First-principles data

[r2SCAN] Ca₁₀O₂₄P₆Se in P-3: conventional cell volume (Z = 1) = 533.4 Å³, volume per atom = 13.01 Å³
[r²SCAN0] Cl₂CsK in Fm-3m: volume of the unit cell = 506.7 Å³, number of formula units Z = 4
[r²SCAN+D3(BJ)] C₂H₈IN in C2/m: conventional cell volume (Z = 4) = 536.8 Å³
[PET-OMat-S (machine-learned potential)] L12 CuPt₃: unit cell volume = 58.92 Å³, number of atoms in the cell = 4, volume per atom = 14.73 Å³
[r2SCAN] Sn3Ge2Si7 in Cm: conventional cell volume (24 atoms) = 569.1 Å³
[HSE06] hexagonal WO3 in P6/mmm: cell volume V = 177.2 Å³, number of atoms in the cell = 12
[r2SCAN] Ge₂Mo₃SiTi₃ in P-62m: unit cell volume (9 atoms) = 138.6 Å³
[revTPSS] CoGaHfOs in F-43m: cell volume = 228.5 Å³, number of formula units Z = 4
[r2SCAN] Cd4Se3Te in Cmmm: volume of the conventional unit cell = 388.5 Å³, number of formula units Z = 2
[SevenNet-0 (machine-learned potential)] Co₄Mn₃Pt in P-4m2: volume of the unit cell (8 atoms) = 94.55 Å³, volume per atom = 11.82 Å³
[Tersoff (force field)] ordered Si₀.₅Ge₀.₅ in P-3m1: cell volume (12 atoms) = 255.3 Å³
[r2SCAN] BaLa₄O₁₅Ti₄ in P3c1: unit cell volume = 608.6 Å³, number of atoms in the cell = 48, volume per atom = 12.68 Å³
[PBE+U] F₄FeMg in Cmmm: conventional cell volume = 143.7 Å³, number of atoms in the cell = 12
[r2SCAN] Au₆ScZr₂ in C2/m: unit cell volume = 338.4 Å³, number of atoms in the cell = 18
[HSE06] BaPdTe in F-43m: cell volume = 362.0 Å³, number of atoms in the cell = 12
[r2SCAN] IrLaSn₅ in P4/mmm: cell volume V = 174.0 Å³, number of formula units Z = 1
[r2SCAN] Be₂NiSiY₂ in Pmm2: unit-cell volume (6 atoms) = 103.1 Å³, volume per atom = 17.18 Å³
[r2SCAN] AsPPt in P2₁3: unit cell volume = 201.8 Å³, number of formula units Z = 4
[PBEsol] InN₂Y in I4₁/amd: cell volume V = 215.0 Å³, number of formula units Z = 4
[r2SCAN] InPd₄Zn₈ in Pmm2: unit cell volume (13 atoms) = 197.1 Å³
[EAM (force field)] Co₂Ni₅Pt₅ in C2/m: conventional cell volume (24 atoms) = 295.5 Å³, volume per atom = 12.31 Å³
[PET-OMAD-S (machine-learned potential)] CuIn₂ in Fm-3m: cell volume V = 243.9 Å³, number of formula units Z = 4
[r2SCAN] body-centered cubic Al: conventional cell volume (2 atoms) = 32.42 Å³
[PBE] chalcopyrite CuInS2 in I-42d: volume of the unit cell = 348.3 Å³, number of atoms in the cell = 16
[r2SCAN] CrO₄V-III: unit cell volume (Z = 4) = 276.8 Å³
[PET-OMat-S (machine-learned potential)] GeSc2Se2Te2 in I-4m2: unit-cell volume = 376.6 Å³, number of formula units Z = 2, volume per atom = 26.90 Å³
[HSE06] Ag₃CoTi₄ in P4/mmm: unit cell volume (Z = 1) = 131.6 Å³
[PET-OMat-S (machine-learned potential)] TiTaNbC3 in Imm2: volume of the unit cell (12 atoms) = 131.8 Å³
[PET-MAD-S 1.6 (machine-learned potential)] GeNbSiTa in Pmm2: unit-cell volume = 65.37 Å³, number of formula units Z = 1
[r2SCAN] Al2NO in R-3m: cell volume V (hexagonal axes, Z = 3) = 113.3 Å³
[PBEsol] ordered Sn₀.₂₅Si₀.₇₅O₂ in P-4m2: unit-cell volume (12 atoms) = 234.1 Å³
[HSE06] TaNb3N4O4 in Cm: cell volume V = 319.9 Å³, number of formula units Z = 2